First-principles data

Crystal  Space group  Method  Computed electronic band gap [eV]
LiCmCu2P2  P-3m1  HSE06  0.00